A F vacancy in cubic SrSnF₆ in Fm3̄m (in the growth limit that most favours this defect) was studied in r2SCAN with HSE06 band edges, where its formation energy with Fermi level in mid gap equals 0.78 eV. F on O's site in K3B6O10Br in R3m (site 9b at 0.22 0.78 0.49, in the growth that favours it most) was studied in r2SCAN with HSE06 band edges, where its formation energy with Fermi level in mid gap equals 1.01 eV. Pm substituting for Y in orthorhombic YScO₃ in Ibca (8e (0, 0.25, 0.04), under optimal growth conditions for forming this defect) was studied in r2SCAN with HSE06 band edges (remark: further charges may be stable), where its formation energy with Fermi level in mid gap equals 0.44 eV. Within r2SCAN with HSE06 band edges, interstitial As in TiAs2O7 in C2/c (in the growth that favours it most) (remark: further charges may be stable) is found to have a formation energy with Fermi level in mid gap of 1.40 eV. Within r2SCAN+rVV10 with HSE06 band edges, S substituting for F in triclinic C₃₂H₂₂F₁₀N₂O₆ in P1̄ (2i site at (0.26, 0.74, 0.56), in equilibrium with the host's decomposition products) is found to have a formation energy with Fermi level in mid gap of 0.39 eV. Within r2SCAN with HSE06 band edges, Tb substituting for Cd in monoclinic Cu₂CdSiTeSe₃ in Cm (in the growth limit that most favours this defect) is found to have a formation energy with Fermi level in mid gap of 1.27 eV. Within r2SCAN+rVV10 with HSE06 band edges, Al substituting for Si in tetragonal Cu₂BeSiTe₄ in I4̄2m (in the growth limit that most favours this defect) is found to have a formation energy with Fermi level in mid gap of -0.14 eV. F substituting for O in tetragonal SrWO₄ in P4/nbm (in the growth limit that most favours this defect) was studied in r2SCAN with HSE06 band edges (remark: further charges may be stable), where its formation energy with Fermi level in mid gap equals 0.25 eV. Within r2SCAN+rVV10 with HSE06 band edges, Sc substituting for Mg in anti-La2O3-type Mg₃Sb₂ (1a site (0, 0, 0), most favorable growth conditions for the defect) is found to have a formation energy with Fermi level in mid gap of 0.08 eV. Within r2SCAN with HSE06 band edges, Ge substituting for As in monoclinic AuAsO₄ in C2/c (reservoirs: phases into which the host would decompose) (remark: further charges may be stable) is found to have a formation energy with Fermi level in mid gap of 2.17 eV. Within r2SCAN+rVV10 with HSE06 band edges, N substituting for Te in monoclinic BiSb₇Te₁₂ in C2/m (Wyckoff 8j, (x, y, z) = (0.03, 0.38, 0.35), defect E_f minimized over growth conditions) is found to have a formation energy with Fermi level in mid gap of 2.58 eV. A Zn vacancy in rhombohedral Zn₄TeSe₃ in R3m (3a site (0, 0, 0), most favorable growth conditions for the defect) was studied in r2SCAN+rVV10 with HSE06 band edges (remark: further charges may be stable), where its formation energy with Fermi level in mid gap equals 0.64 eV. As on the S site in orthorhombic Al₅As₃S₃ in Pmm2 (Wyckoff position 2h (0.5, 0.34, 0.27), at the chemical potential limit most favourable to the defect) was studied in r2SCAN with HSE06 band edges, where its formation energy with Fermi level in mid gap equals 0.78 eV. As on Se's site in antifluorite Na2Se in Fm-3m (in the growth that favours it most) was studied in r2SCAN+rVV10 with HSE06 band edges, where its formation energy with Fermi level in mid gap equals 0.87 eV. Within r2SCAN with HSE06 band edges, Si substituting for Ga in rhombohedral Ga₃O₃(PO₄) in R3m (in the growth limit that most favours this defect) is found to have a formation energy with Fermi level in mid gap of 0.10 eV. Interstitial P in SrAgP in P63/mmc (in the growth that favours it most) was studied in r2SCAN with HSE06 band edges (remark: further charges may be stable), where its formation energy with Fermi level in mid gap equals 1.06 eV. Within r2SCAN+rVV10 with HSE06 band edges, Te on Bi's site in Bi2Te3 in C2/m (site 4i at 0.23 0 0.69, in the growth that favours it most) is found to have a formation energy with Fermi level in mid gap of 0.32 eV. Within r2SCAN+rVV10 with HSE06 band edges, Sb on Se's site in CsTeSe3 in P21/c (site 4e at 0.45 0.2 0.58, in the growth that favours it most) is found to have a formation energy with Fermi level in mid gap of 0.88 eV. A N vacancy in tetragonal BaZrN₂ in P4/nmm (2c position, (x, y, z) = (0.25, 0.25, 0.68), growth chemical potentials minimizing the defect's E_form) was studied in r2SCAN with HSE06 band edges (remark: further charges may be stable), where its formation energy with Fermi level in mid gap equals 0.06 eV. Sn substituting for In in monoclinic AgCdInSe₃ in Cm (in the growth limit that most favours this defect) was studied in r2SCAN+rVV10 with HSE06 band edges, where its formation energy with Fermi level in mid gap equals 0.30 eV. Within r2SCAN with HSE06 band edges, interstitial H in BaAgSeF in P4/nmm (in the growth that favours it most) is found to have a formation energy with Fermi level in mid gap of 1.97 eV. A P vacancy in monoclinic Be₂Si₂As₃P in C2 (in the growth limit that most favours this defect) was studied in r2SCAN with HSE06 band edges, where its formation energy with Fermi level in mid gap equals 2.49 eV. Al substituting for Si in 21R-SiC (3a site (0, 0, 0.24), most favorable growth conditions for the defect) was studied in r2SCAN with HSE06 band edges (remark: further charges may be stable), where its formation energy with Fermi level in mid gap equals 0.79 eV. Pb on In's site in bixbyite In2O3 in Ia-3 (site 24d at 0.28 0 0.25, in the growth that favours it most) was studied in r2SCAN with HSE06 band edges (remark: further charges may be stable), where its formation energy with Fermi level in mid gap equals -0.32 eV.